formula; space group; theory; ρ × λ (directional average) [10⁻¹⁶ Ω m²]; ρλ figure of merit for basal-plane transport [10⁻¹⁶ Ω m²]; c-axis resistivity scaling figure of merit (ρ_0λ) [10⁻¹⁶ Ω m²]; Poisson's ratio (Voigt–Reuss–Hill average); isotropic aggregate V_P [km/s]; transverse wave speed c_T in a polycrystalline solid [km/s]
Ta2CAs; R3m; PBEsol; 10.03; 10.39; 9.364; 0.268; 5.533; 3.116